Within DFT-r2SCAN, MnCo₂ (P3̄m1) is found to have a unit-cell volume of 35.52 Å³, a number of atoms in the cell of 3 and a volume per atom of 11.84 Å³.

Within PW91, scheelite-type YVO₄ is found to have a cell volume V of 289.5 Å³ and a number of formula units Z of 4.

tridymite-type AlPO₄ (P6₃mc) was studied in DFT-r2SCAN, where its unit cell volume (12 atoms) equals 210.1 Å³ and its volume per atom equals 17.51 Å³.

CaHfPb2O6 (F-43m) was studied in DFT-PBEsol, where its volume of the conventional unit cell (Z = 4) equals 571.6 Å³.

Zr₃Ru₅SiSb₂ (P3m1) was studied in DFT-r2SCAN, where its volume of the unit cell equals 187.4 Å³, its number of formula units Z equals 1 and its volume per atom equals 17.04 Å³.

Within TM, HfPdCu (P4/nmm) is found to have a conventional cell volume (6 atoms) of 94.07 Å³.

URhGe (Pnma) was studied in DFT-r2SCAN, where its cell volume V (Z = 4) equals 228.4 Å³.

Sc₂Sb₂S₃Te₃ (R3̄m) was studied in r2SCAN+D3(BJ), where its volume of the unit cell (hexagonal axes) equals 800.7 Å³ and its number of formula units Z equals 3.

brucite (MgH₂O₂) was studied in PBE+D3(BJ), where its conventional cell volume equals 39.47 Å³ and its number of formula units Z equals 1.

Nb₅Al (Cmmm) was studied in DFT-PBEsol, where its cell volume (12 atoms) equals 206.4 Å³.

Within DFT (LDA), RhTi₃ (Pm3̄m) is found to have a unit cell volume of 60.07 Å³, a number of formula units Z of 1 and a volume per atom of 15.02 Å³.

Within vdW-DF3-opt2, ScPS (P4/nmm) is found to have a cell volume (Z = 2) of 98.29 Å³.